Calculated properties

[r2SCAN shifted to the HSE06 gap+SOC] cubic Rb4SrU3O12 in Im-3m, cubic: static index of refraction (electronic only) = 1.96, ε_inf = 3.83, refractive index at 589 nm = 2.01, Abbe's number = 22, direct absorption onset at α = 1 μm⁻¹ = 3.56 eV, calculated absorption onset energy minus bandgap = 0.23 eV
[r2SCAN shifted to the HSE06 gap] ThTa2O7 in C2/m: static index of refraction (electronic only) = 2.14, ε_inf = 4.60, refractive index at 589 nm = 2.19, birefringence Δn at long wavelengths = 0.097, double refraction for 589 nm light = 0.112, Abbe's number = 35
[r2SCAN+rVV10 shifted to the HSE06 gap] orthorhombic Ba2GdInSe5 in Cmc2_1, orthorhombic: static index of refraction (electronic only) = 2.48, ε_inf = 6.17, refractive index at 589 nm = 2.75, birefringence Δn at long wavelengths = 0.069, double refraction for 589 nm light = 0.112, direct absorption onset at α = 1 μm⁻¹ = 2.14 eV
[r2SCAN+U shifted to the HSE06 gap] cubic V2Si2O7 in Fd-3m, cubic: static index of refraction (electronic only) = 2.06, ε_inf = 4.26, refractive index at 589 nm = 2.11, Abbe's number = 29, direct absorption onset at α = 1 μm⁻¹ = 3.84 eV, calculated absorption onset energy minus bandgap = 0.20 eV
[r2SCAN shifted to the HSE06 gap] Cu2MgO3 in Pmmn: static index of refraction (electronic only) = 2.35, ε_inf = 5.54, refractive index at 589 nm = 2.53, birefringence Δn at long wavelengths = 0.783, double refraction for 589 nm light = 1.028, Abbe's number = 9.0
[r2SCAN+rVV10 shifted to the HSE06 gap] tetragonal ordered Ba0.75Sr0.25Cl2 in I4/mmm, tetragonal: static index of refraction (electronic only) = 1.70, ε_inf = 2.88, refractive index at 589 nm = 1.72, birefringence Δn at long wavelengths = 0.000, double refraction for 589 nm light = 0.000, Abbe's number = 48
[r2SCAN shifted to the HSE06 gap] cubic RaSrInSbO6 in F-43m, cubic: static index of refraction (electronic only) = 1.96, ε_inf = 3.86, refractive index at 589 nm = 2.01, direct absorption onset at α = 1 μm⁻¹ = 3.09 eV, calculated absorption onset energy minus bandgap = 0.45 eV, direct absorption onset at α = 10 μm⁻¹ = 5.22 eV
[r2SCAN shifted to the HSE06 gap] monoclinic Sr3PtGa10O20 in C2/m, monoclinic: static index of refraction (electronic only) = 1.83, ε_inf = 3.35, refractive index at 589 nm = 1.86, birefringence Δn at long wavelengths = 0.058, double refraction for 589 nm light = 0.063, Abbe's number = 38
[r2SCAN shifted to the HSE06 gap] monoclinic Sr2Ag3RuO6 in C2/m, monoclinic: static index of refraction (electronic only) = 2.34, ε_inf = 5.50, refractive index at 589 nm = 2.63, birefringence Δn at long wavelengths = 0.163, double refraction for 589 nm light = 0.297, direct absorption onset at α = 1 μm⁻¹ = 2.36 eV
[r2SCAN+rVV10 shifted to the HSE06 gap] monoclinic KAgMgCl4 in P2_1/m, monoclinic: static index of refraction (electronic only) = 1.69, ε_inf = 2.87, refractive index at 589 nm = 1.72, birefringence Δn at long wavelengths = 0.033, double refraction for 589 nm light = 0.035, Abbe's number = 44
[r2SCAN+rVV10 shifted to the HSE06 gap] Ca3SbP in C2/m: static index of refraction (electronic only) = 2.74, ε_inf = 7.51, refractive index at 589 nm = 3.38, birefringence Δn at long wavelengths = 0.064, double refraction for 589 nm light = 0.205, direct absorption onset at α = 1 μm⁻¹ = 1.91 eV
[r2SCAN+rVV10 shifted to the HSE06 gap] Rb2Li2SeS in P4mm: static index of refraction (electronic only) = 1.95, ε_inf = 3.81, refractive index at 589 nm = 2.02, birefringence Δn at long wavelengths = 0.008, double refraction for 589 nm light = 0.010, Abbe's number = 18
[r2SCAN+rVV10 shifted to the HSE06 gap] monoclinic CsNbS6 in Cc, monoclinic: static index of refraction (electronic only) = 2.41, ε_inf = 5.79, refractive index at 589 nm = 2.59, birefringence Δn at long wavelengths = 0.221, double refraction for 589 nm light = 0.275, direct absorption onset at α = 1 μm⁻¹ = 2.75 eV
[r2SCAN+rVV10 shifted to the HSE06 gap] Cs2TlBr5 in Pnma: static index of refraction (electronic only) = 1.93, ε_inf = 3.74, refractive index at 589 nm = 2.08, birefringence Δn at long wavelengths = 0.059, double refraction for 589 nm light = 0.129, direct absorption onset at α = 1 μm⁻¹ = 2.34 eV
[r2SCAN shifted to the HSE06 gap] RaSrCaMoO6 in F-43m: static index of refraction (electronic only) = 2.13, ε_inf = 4.54, refractive index at 589 nm = 2.21, Abbe's number = 18, direct absorption onset at α = 1 μm⁻¹ = 3.84 eV, calculated absorption onset energy minus bandgap = 0.39 eV
[r2SCAN shifted to the HSE06 gap+SOC] trigonal La2SiAt2 in P-3m1, trigonal: static index of refraction (electronic only) = 3.59, ε_inf = 12.9, refractive index at 589 nm = 2.37, birefringence Δn at long wavelengths = 0.848, double refraction for 589 nm light = 0.900, direct absorption onset at α = 1 μm⁻¹ = 0.62 eV
[r2SCAN shifted to the HSE06 gap] AgCd2PaO6 in C2/m: static index of refraction (electronic only) = 2.24, ε_inf = 5.00, refractive index at 589 nm = 2.41, birefringence Δn at long wavelengths = 0.406, double refraction for 589 nm light = 0.534, direct absorption onset at α = 1 μm⁻¹ = 2.73 eV
[r2SCAN shifted to the HSE06 gap] monoclinic CmTaO4 in C2/c, monoclinic: static index of refraction (electronic only) = 2.07, ε_inf = 4.30, refractive index at 589 nm = 2.11, birefringence Δn at long wavelengths = 0.079, double refraction for 589 nm light = 0.086, Abbe's number = 43
[r2SCAN+rVV10 shifted to the HSE06 gap] triclinic C17H13BrN4O2S in P-1, triclinic: static index of refraction (electronic only) = 1.90, ε_inf = 3.61, refractive index at 589 nm = 1.98, birefringence Δn at long wavelengths = 0.527, double refraction for 589 nm light = 0.642, Abbe's number = 13
[r2SCAN shifted to the HSE06 gap] tetragonal Li2GeF6 in P4_2/mnm, tetragonal: static index of refraction (electronic only) = 1.42, ε_inf = 2.01, refractive index at 589 nm = 1.42, birefringence Δn at long wavelengths = 0.015, double refraction for 589 nm light = 0.016, Abbe's number = 120
[r2SCAN shifted to the HSE06 gap] rhombohedral SrSn4(PO4)6 in R-3, rhombohedral: static index of refraction (electronic only) = 1.63, ε_inf = 2.65, refractive index at 589 nm = 1.64, birefringence Δn at long wavelengths = 0.012, double refraction for 589 nm light = 0.012, Abbe's number = 67
[r2SCAN shifted to the HSE06 gap] monoclinic KYP4O12 in C2/c, monoclinic: static index of refraction (electronic only) = 1.61, ε_inf = 2.58, refractive index at 589 nm = 1.62, birefringence Δn at long wavelengths = 0.027, double refraction for 589 nm light = 0.028, Abbe's number = 80
[r2SCAN+rVV10 shifted to the HSE06 gap] RbAuPSe2S in C2/m: static index of refraction (electronic only) = 2.41, ε_inf = 5.79, refractive index at 589 nm = 2.64, birefringence Δn at long wavelengths = 0.148, double refraction for 589 nm light = 0.378, direct absorption onset at α = 1 μm⁻¹ = 2.18 eV
[r2SCAN+rVV10 shifted to the HSE06 gap] CsNa2BS3 in Pmmn: static index of refraction (electronic only) = 1.91, ε_inf = 3.65, refractive index at 589 nm = 1.97, birefringence Δn at long wavelengths = 0.189, double refraction for 589 nm light = 0.221, Abbe's number = 21
[r2SCAN shifted to the HSE06 gap] rhombohedral AuGeP in R3m, rhombohedral: static index of refraction (electronic only) = 3.31, ε_inf = 10.9, refractive index at 589 nm = 3.98, birefringence Δn at long wavelengths = 0.260, double refraction for 589 nm light = 0.089, direct absorption onset at α = 1 μm⁻¹ = 1.90 eV
[r2SCAN+rVV10 shifted to the HSE06 gap] tetragonal CeP2S6 in P4_2/m, tetragonal: static index of refraction (electronic only) = 2.58, ε_inf = 6.66, refractive index at 589 nm = 2.78, birefringence Δn at long wavelengths = 0.256, double refraction for 589 nm light = 0.073, direct absorption onset at α = 1 μm⁻¹ = 1.77 eV
[r2SCAN+rVV10 shifted to the HSE06 gap] monoclinic CdAsCl in P2_1/m, monoclinic: static index of refraction (electronic only) = 2.67, ε_inf = 7.12, refractive index at 589 nm = 2.84, birefringence Δn at long wavelengths = 0.184, double refraction for 589 nm light = 0.166, direct absorption onset at α = 1 μm⁻¹ = 1.15 eV
[r2SCAN shifted to the HSE06 gap] monoclinic Cu2Zn(SO3)2·2H2O in P2_1/c, monoclinic: static index of refraction (electronic only) = 1.78, ε_inf = 3.17, refractive index at 589 nm = 1.81, birefringence Δn at long wavelengths = 0.074, double refraction for 589 nm light = 0.082, Abbe's number = 40
[r2SCAN shifted to the HSE06 gap] rhombohedral K2Zr3OF12 in R-3m, rhombohedral: static index of refraction (electronic only) = 1.57, ε_inf = 2.48, refractive index at 589 nm = 1.59, birefringence Δn at long wavelengths = 0.009, double refraction for 589 nm light = 0.009, Abbe's number = 71
[r2SCAN shifted to the HSE06 gap+SOC] orthorhombic BiInSe3 in Cmc2_1, orthorhombic: static index of refraction (electronic only) = 3.43, ε_inf = 11.7, refractive index at 589 nm = 4.38, birefringence Δn at long wavelengths = 0.134, double refraction for 589 nm light = 0.549, direct absorption onset at α = 1 μm⁻¹ = 1.65 eV
[r2SCAN+rVV10 shifted to the HSE06 gap] monoclinic Rb2Tl3InBr6 in C2/m, monoclinic: static index of refraction (electronic only) = 2.02, ε_inf = 4.06, refractive index at 589 nm = 2.12, birefringence Δn at long wavelengths = 0.004, double refraction for 589 nm light = 0.007, Abbe's number = 12
[r2SCAN+rVV10 shifted to the HSE06 gap] monoclinic RbTl2TaBr8 in P2/m, monoclinic: static index of refraction (electronic only) = 2.23, ε_inf = 4.97, refractive index at 589 nm = 2.74, birefringence Δn at long wavelengths = 0.238, double refraction for 589 nm light = 0.801, direct absorption onset at α = 1 μm⁻¹ = 1.77 eV